Formula & Space group & Theory & Remark & Result \\
\hline
Sr2MgRhO6 & I4/m & DFT (r2SCAN) & - & net moment 0.00 μB/formula unit \\
alpha-VO(SO4) & P4/n & DFT (r2SCAN) & the magnetic order is undecided & M$_{tot}$ 1.00 μB per formula unit \\
MgGeO3 & R3c & r²SCAN+rVV10 & - & magnetic moment per formula unit 0.00 μB \\
LaGdO2 & I41/amd & DFT (r2SCAN) & - & magnetic moment per formula unit 0.00 μB \\
Co$_{3}$Cr & Pm$\bar{3}$m & DFT (r2SCAN) & doubtful: the cells may be in different spin or electronic states, so their differences needn't come from the stated change & total spin moment 4.23 μB/formula unit \\
Cu$_{16}$Nb$_{12}$O$_{48}$Ta$_{3}$W & P2 & DFT (r2SCAN) & - & magnetic moment 0.99 μB per formula unit \\
Ba$_{2}$CoO$_{6}$Re & Fm$\bar{3}$m & DFT (r2SCAN) & - & magnetic moment 0.00 μB per formula unit \\
MgO$_{8}$Pb$_{2}$Sn$_{2}$Zn$_{7}$ & Cm & DFT (r2SCAN) & - & total magnetic moment 0.00 μB/formula unit \\
B$_{2}$Co$_{2}$GdNi & Cmmm & DFT (r2SCAN) & - & magnetic moment per formula unit 7.1 μB \\
AlAuBeNb$_{5}$ & Fmmm & DFT (r2SCAN) & - & magnetic moment per formula unit 0.00 μB \\
MoHfFeAl & P4mm & WC & another spin order may be lower & total spin moment 0.99 μB/formula unit \\
ReCo3B2 & P6/mmm & DFT (PBE) & - & M$_{tot}$ 0.00 μB per formula unit \\